Calculations on interstitial H in YSi3N5 (space group P212121) (in the growth that favours it most) with r²SCAN with HSE06 band edges yield a formation energy E_f of the defect with charge +1 for a Fermi level at the top of the valence band of -1.54 eV and a formation energy E_f of the defect with charge -1 for a Fermi level at the top of the valence band of 4.82 eV.